First-principles data

PrSbTe in P4/nmm was studied in r2SCAN (remark: 4f moments left out), where its magnetic moment per formula unit equals 0.00 μB.